Calculated properties

Compound  Space group  Method  Result
triclinic C18H22N2O10  #2  r2SCAN with spin–orbit coupling  valence-band spin splitting 0.00 meV; linear-in-k valence-band spin-splitting parameter 0.00 eV Å; CB spin splitting 0.00 meV; CB spin-splitting coefficient α 0.00 eV Å
orthorhombic La5CoBi2  #55  r2SCAN+rVV10  C44 39.1 GPa; C55 28.0 GPa; C66 27.3 GPa